Formula; Space group; Case; Functional; Remark; Result
HoMg(100) with a ZrTe(10-10) overlayer; -; -; r²SCAN+rVV10; -; "interface separation energy 1.75 J m-2; shortest interatomic distance across the interface 3.07 angstrom; Φ(ZrTe) − Φ(HoMg) 1.51 eV"
BeIn2O4; I4/mmm; no spin; r2SCAN; -; "density 7.38 g/cm3; cohesive energy of the solid 4.57 eV atom⁻¹"
Co2In2ZrTeO10; P21/c; -; r²SCAN+U+rVV10; -; volume 11.4 A^3/atom
Al3B3N5Sb; Cm; -; PET-MAD-S 1.6 (machine-learned potential); doubtful: it includes the strain energy of another functional's geometry; formation energy -0.62 eV atom⁻¹
Zr5In; Cmmm; -; r2SCAN; -; volume 22.8 A^3/atom
Ca2MgWO6; P21/c; -; r2SCAN; -; "rms vibrational amplitude of W in the a direction at 298 K 0.056 angstrom; rms vibrational amplitude of W in the b direction at 298 K 0.055 angstrom; r.m.s. amplitude of thermal vibration of W along the c-axis at T = 298 K 0.055 angstrom; rms vibrational amplitude of O in the a direction at 298 K 0.080 angstrom; rms vibrational amplitude of O in the b direction at 298 K 0.079 angstrom; r.m.s. amplitude of thermal vibration of O along the c-axis at T = 298 K 0.080 angstrom"
La2PrNdO4Se3; Amm2; -; r2SCAN; -; "n-type DOS effective mass 0.88 m_e; conduction band effective density of states N_c at 300 K 2.1e+19 per cm³; CB1–CB2 separation 1.06 eV; hole effective mass 0.54 m_e; hole DOS effective mass 3.0 m_e; valence band effective density of states N_v at 300 K 1.3e+20 per cm³"
Rb3Fe2I8; P1; -; r²SCAN+U+rVV10; -; volume 44.0 A^3/atom
Ga2Te; P42/ncm; -; r²SCANh; -; magnetization M 0.00 Bohr magnetons per atom
GdCrBr6; C2; -; r²SCAN+U+rVV10; -; "m(Gd) 6.96 Bohr magnetons; m(Cr) -2.91 Bohr magnetons"
SrLi2SiSSe3; Cm; -; evGW@r²SCAN; -; calculated electronic band gap 4.10 eV
Al17O21N3; P1; -; r²SCAN+SOC; -; "VB spin splitting 1 meV; spin splitting Δ_CB 0.00 meV"
EuIrGe3; I4mm; -; r²SCAN+D4; -; "second-order elastic constant C33 180 GPa; second-order elastic constant C44 44.7 GPa; second-order elastic constant C66 46.6 GPa"
MnAl; I41/amd; (101) surface, 9.9 Å film; PBEsol; -; magnetization M 1.39 Bohr magnetons per atom
Ti3Cu; P4/mmm; -; r2SCAN; metallic, and in good metals electrons carry most of the heat; "ratio of bulk modulus to shear modulus 2.23; speed of sound (longitudinal) 6.05 km s⁻¹; transverse sound velocity 3.20 km s⁻¹; average speed of sound 3.58 km s⁻¹; Θ_D 426 K; glass limit of κ_lat 1.1 W m-1 K-1"
Sr2Pd12Si7; P-6; -; r2SCAN; -; DOS at E_F 0.45 per eV per atom